Computed values

With r2SCAN+rVV10, we obtain for C19H15N2P (P-1) a cell volume V of 748.9 Å³ and a number of formula units Z of 2.

Calculations on Ti2Pt3Zn (C2/m) with MACE-MPA-0 (machine-learned potential) yield a cell volume V of 366.0 Å³, a number of formula units Z of 4 and a volume per atom of 15.25 Å³.